DFT results

Task: estimate the r2SCAN-L result for Mn<sub>2</sub>Mo<sub>3</sub>Pt<sub>2</sub>Ni<sub>3</sub> in P4/mmm (remark: another spin order may be lower).
Answer: magnetic moment 8.22 μB per formula unit

Task: estimate the HSE06 result for CsLuCdTe<sub>3</sub> in Cmcm.
Answer: magnetic moment per formula unit 0.00 μB

Q: What does r2SCAN give for BaEuCu2S2F2 in P4mm?
A: The magnetic moment is 7.00 μB per formula unit.

Q: What does r2SCAN+rVV10 give for GeP<sub>2</sub>S<sub>6</sub> in R3?
A: The net magnetic moment is 0.00 μB per formula unit.

Q: What does r2SCAN+rVV10 give for RhIr<sub>2</sub>S<sub>4</sub> in C2/m?
A: The magnetic moment per formula unit is 0.00 μB.

Task: estimate the r2SCAN+U+rVV10 result for Rb2NaMnI6 in R-3m.
Answer: net moment 0.00 μB per formula unit

Task: estimate the r2SCAN+rVV10 result for strontium selenogallate in Cccm.
Answer: magnetic moment 0.00 μB per formula unit

Q: What does r2SCAN give for AgBi<sub>6</sub>O<sub>4</sub>(PO<sub>4</sub>)<sub>4</sub> in P-1?
A: The magnetic moment per formula unit is 1.00 μB.

Q: What does TASK give for SrMnGe in P4/nmm (remark: other calculations of this phase find no net moment)?
A: The net magnetic moment per formula unit is 3.73 μB.

Q: What does r2SCAN give for CaMnF4 in I4/mcm (remark: other calculations of this phase find no net moment)?
A: The net magnetic moment per formula unit is 5.00 μB.

Q: What does r2SCAN give for Gd2Ni5Cu8Al4 in C2/m?
A: The magnetic moment is 14.76 μB/formula unit.

Q: What does PBE give for MnPt<sub>2</sub>N in I4/mmm?
A: The net magnetic moment is 3.18 μB per formula unit.